DFT results

crystal  space group  measured  method  result
Ba3Ag4Sn8 intermetallic  C2/m, No. 12  -  r²SCAN  energy above hull (E_hull) 0.0 meV per atom; E_coh 3.35 eV atom⁻¹; DOS at EF 0.28 per eV per atom; unrenormalized Sommerfeld coefficient γ0 9.9 mJ/(mol K²); ρ 7.00 g/cm3; formation enthalpy with spin-orbit coupling -0.440 eV atom⁻¹
cerium plutonium oxide Ce3PuO7  Cmcm, No. 63  -  r2SCAN+U  energy above hull (E_hull) 32 meV per atom; DOS at EF 1.08 per eV per atom; unrenormalized Sommerfeld coefficient γ0 27.9 mJ/(mol K²); ρ 7.63 g/cm3; DOS at EF with SOC 1.09 per eV per atom
yttrium bismuth antimonide Y4Bi3Sb  P2/c, No. 13  -  r2SCAN+rVV10  energy above hull (E_hull) 1 meV per atom; E_coh 4.68 eV atom⁻¹; DOS at EF 0.11 per eV per atom; unrenormalized Sommerfeld coefficient γ0 2.16 mJ/(mol K²); ρ 7.46 g/cm3; formation enthalpy with spin-orbit coupling -1.192 eV atom⁻¹
Ba3Au intermetallic  Pnma, No. 62  -  r²SCAN  energy above hull (E_hull) 8 meV per atom; E_coh 2.81 eV atom⁻¹; DOS at EF 0.87 per eV per atom; unrenormalized Sommerfeld coefficient γ0 8.16 mJ/(mol K²); ρ 5.22 g/cm3; formation enthalpy with spin-orbit coupling -0.428 eV atom⁻¹
chromium tin sulfide CrSnS2  P21/m, No. 11  -  r2SCAN+rVV10  energy above hull (E_hull) 33 meV per atom; E_coh 4.10 eV atom⁻¹; DOS at EF 0.21 per eV per atom; unrenormalized Sommerfeld coefficient γ0 2.00 mJ/(mol K²); ρ 4.75 g/cm3; formation enthalpy with spin-orbit coupling -0.757 eV atom⁻¹
La2NiIr4Sn3 intermetallic  P-4m2, No. 115  -  r²SCAN  energy above hull (E_hull) 88 meV per atom; E_coh 5.63 eV atom⁻¹; DOS at EF 0.52 per eV per atom; unrenormalized Sommerfeld coefficient γ0 12.3 mJ/(mol K²); ρ 11.64 g/cm3; formation enthalpy with spin-orbit coupling -0.533 eV atom⁻¹
Au2TaAl  P4mm  -  r²SCAN  energy above hull (E_hull) 35 meV per atom; E_coh 4.86 eV atom⁻¹; DOS at EF 0.25 per eV per atom; unrenormalized Sommerfeld coefficient γ0 2.36 mJ/(mol K²); ρ 14.94 g/cm3; formation enthalpy with spin-orbit coupling -0.274 eV atom⁻¹
Y3ScGe2C  Immm, No. 71  -  r²SCAN  energy above hull (E_hull) 33 meV per atom; E_coh 5.43 eV atom⁻¹; DOS at EF 0.07 per eV per atom; unrenormalized Sommerfeld coefficient γ0 1.12 mJ/(mol K²); ρ 4.99 g/cm3
Y6AuBi2 intermetallic  P-62m, No. 189  -  r2SCAN+rVV10  energy above hull (E_hull) 0.0 meV per atom; E_coh 4.65 eV atom⁻¹; DOS at EF 0.57 per eV per atom; unrenormalized Sommerfeld coefficient γ0 12.06 mJ/(mol K²); ρ 7.41 g/cm3; formation enthalpy with spin-orbit coupling -0.757 eV atom⁻¹
Au3Ge2Sb2  C2/m  -  r²SCAN  energy above hull (E_hull) 90 meV per atom; E_coh 3.25 eV atom⁻¹; DOS at EF 0.33 per eV per atom; unrenormalized Sommerfeld coefficient γ0 5.53 mJ/(mol K²); ρ 10.21 g/cm3; formation enthalpy with spin-orbit coupling 0.033 eV atom⁻¹
Sc2PdAl intermetallic  P4/mmm, No. 123  -  r²SCAN  energy above hull (E_hull) 38 meV per atom; E_coh 4.61 eV atom⁻¹; DOS at EF 0.41 per eV per atom; unrenormalized Sommerfeld coefficient γ0 3.84 mJ/(mol K²); ρ 4.97 g/cm3
Ti3Co2Au intermetallic  P4/mmm, No. 123  -  r²SCAN  energy above hull (E_hull) 57 meV per atom; E_coh 4.86 eV atom⁻¹; DOS at EF 0.72 per eV per atom; unrenormalized Sommerfeld coefficient γ0 10.20 mJ/(mol K²); ρ 8.74 g/cm3; formation enthalpy with spin-orbit coupling -0.386 eV atom⁻¹
AgZnSn intermetallic  I4/mmm, No. 139  -  r²SCAN  energy above hull (E_hull) 106 meV per atom; E_coh 2.46 eV atom⁻¹; DOS at EF 0.26 per eV per atom; unrenormalized Sommerfeld coefficient γ0 1.86 mJ/(mol K²); ρ 8.17 g/cm3; formation enthalpy with spin-orbit coupling 0.075 eV atom⁻¹
scandium gallium telluride Sc10Ga3Te3  P-62m, No. 189  -  r²SCAN  energy above hull (E_hull) 25 meV per atom; E_coh 4.29 eV atom⁻¹; DOS at EF 0.57 per eV per atom; unrenormalized Sommerfeld coefficient γ0 21.6 mJ/(mol K²); ρ 4.99 g/cm3; formation enthalpy with spin-orbit coupling -0.811 eV atom⁻¹
Ba5Ga5Sn intermetallic  P-6m2, No. 187  -  r²SCAN  energy above hull (E_hull) 10 meV per atom; E_coh 3.12 eV atom⁻¹; DOS at EF 0.45 per eV per atom; unrenormalized Sommerfeld coefficient γ0 11.8 mJ/(mol K²); ρ 5.55 g/cm3; formation enthalpy with spin-orbit coupling -0.605 eV atom⁻¹
ScV4Al8  I4/mmm  -  r²SCAN  energy above hull (E_hull) 62 meV per atom; E_coh 4.29 eV atom⁻¹; DOS at EF 0.24 per eV per atom; unrenormalized Sommerfeld coefficient γ0 7.4 mJ/(mol K²); ρ 3.60 g/cm3
YBi (yttrium bismuthide)  P63/mmc, No. 194  YBi (NaCl type, Fm-3m): formation enthalpy = -44 kcal/mol  r2SCAN+rVV10  energy above hull (E_hull) 65 meV per atom; E_coh 4.52 eV atom⁻¹; DOS at EF 0.14 per eV per atom; unrenormalized Sommerfeld coefficient γ0 0.64 mJ/(mol K²); ρ 7.73 g/cm3; formation enthalpy with spin-orbit coupling -1.056 eV atom⁻¹
zirconium rhodium sulfide Zr6RhS2  Pnnm, No. 58  -  r²SCAN  energy above hull (E_hull) 2 meV per atom; E_coh 6.09 eV atom⁻¹; DOS at EF 0.71 per eV per atom; unrenormalized Sommerfeld coefficient γ0 14.94 mJ/(mol K²); ρ 6.77 g/cm3
Sr2MgAu4Zn3  P-4m2  -  r²SCAN  energy above hull (E_hull) 21 meV per atom; E_coh 2.92 eV atom⁻¹; DOS at EF 0.40 per eV per atom; unrenormalized Sommerfeld coefficient γ0 9.5 mJ/(mol K²); ρ 9.00 g/cm3; formation enthalpy with spin-orbit coupling -0.586 eV atom⁻¹
AcPdPt2Ga2 intermetallic  P-3m1, No. 164  -  r²SCAN  energy above hull (E_hull) 0.0 meV per atom; E_coh 5.10 eV atom⁻¹; DOS at EF 0.35 per eV per atom; unrenormalized Sommerfeld coefficient γ0 4.98 mJ/(mol K²); ρ 12.2 g/cm3; formation enthalpy with spin-orbit coupling -0.974 eV atom⁻¹
Ag3IrBr2Cl6  C2/m, No. 12  -  r2SCAN+rVV10  energy above hull (E_hull) 0.0 meV per atom; E_coh 2.93 eV atom⁻¹; DOS at EF 0.68 per eV per atom; unrenormalized Sommerfeld coefficient γ0 19.2 mJ/(mol K²); ρ 5.29 g/cm3; formation enthalpy with spin-orbit coupling -0.612 eV atom⁻¹
Y3CoPd intermetallic  P21/m, No. 11  -  r²SCAN  energy above hull (E_hull) 30 meV per atom; E_coh 4.63 eV atom⁻¹; DOS at EF 0.71 per eV per atom; unrenormalized Sommerfeld coefficient γ0 8.40 mJ/(mol K²); ρ 5.96 g/cm3
Rh3Zn intermetallic  Cmmm, No. 65  -  r²SCAN  energy above hull (E_hull) 57 meV per atom; E_coh 4.61 eV atom⁻¹; DOS at EF 0.84 per eV per atom; unrenormalized Sommerfeld coefficient γ0 7.92 mJ/(mol K²); ρ 11.39 g/cm3
strontium niobium oxide Sr2Nb5O9  P4/mmm, No. 123  -  r²SCAN  energy above hull (E_hull) 17 meV per atom; E_coh 6.62 eV atom⁻¹; DOS at EF 0.15 per eV per atom; unrenormalized Sommerfeld coefficient γ0 5.4 mJ/(mol K²); ρ 6.28 g/cm3
ScPtGaAl intermetallic  Cmc21, No. 36  -  r²SCAN  energy above hull (E_hull) 26 meV per atom; E_coh 5.04 eV atom⁻¹; DOS at EF 0.34 per eV per atom; unrenormalized Sommerfeld coefficient γ0 3.24 mJ/(mol K²); ρ 8.21 g/cm3; formation enthalpy with spin-orbit coupling -0.999 eV atom⁻¹
Zr2AsN  P63/mmc, No. 194  -  r²SCAN  energy above hull (E_hull) 106 meV per atom; E_coh 6.30 eV atom⁻¹; DOS at EF 0.17 per eV per atom; unrenormalized Sommerfeld coefficient γ0 1.60 mJ/(mol K²); ρ 7.11 g/cm3
SrCaMg intermetallic  I4mm, No. 107  -  r²SCAN  energy above hull (E_hull) 41 meV per atom; E_coh 1.89 eV atom⁻¹; DOS at EF 1.18 per eV per atom; unrenormalized Sommerfeld coefficient γ0 8.34 mJ/(mol K²); ρ 2.14 g/cm3
Sr3PtZn2 intermetallic  Pnma, No. 62  -  r²SCAN  energy above hull (E_hull) 7 meV per atom; E_coh 2.82 eV atom⁻¹; DOS at EF 0.67 per eV per atom; unrenormalized Sommerfeld coefficient γ0 9.42 mJ/(mol K²); ρ 5.33 g/cm3; formation enthalpy with spin-orbit coupling -0.471 eV atom⁻¹
strontium scandium zirconium oxide Sr2ScZrO6  P21/c, No. 14  -  r²SCAN  energy above hull (E_hull) 83 meV per atom; E_coh 6.34 eV atom⁻¹; DOS at EF 0.62 per eV per atom; unrenormalized Sommerfeld coefficient γ0 14.5 mJ/(mol K²); ρ 4.90 g/cm3
Pd8AuSb2  C2/m  -  r²SCAN  energy above hull (E_hull) 39 meV per atom; E_coh 4.06 eV atom⁻¹; DOS at EF 0.48 per eV per atom; unrenormalized Sommerfeld coefficient γ0 12.3 mJ/(mol K²); ρ 11.86 g/cm3; formation enthalpy with spin-orbit coupling -0.296 eV atom⁻¹
CdAm6Si2S14  P3, No. 143  -  r²SCAN  energy above hull (E_hull) 10 meV per atom; E_coh 4.42 eV atom⁻¹; DOS at EF 0.46 per eV per atom; unrenormalized Sommerfeld coefficient γ0 24.8 mJ/(mol K²); ρ 6.80 g/cm3; formation enthalpy with spin-orbit coupling -1.602 eV atom⁻¹
BaIn2Sn2 intermetallic  I4/mmm, No. 139  -  r²SCAN  energy above hull (E_hull) 16 meV per atom; E_coh 3.12 eV atom⁻¹; DOS at EF 0.31 per eV per atom; unrenormalized Sommerfeld coefficient γ0 3.70 mJ/(mol K²); ρ 6.38 g/cm3; formation enthalpy with spin-orbit coupling -0.452 eV atom⁻¹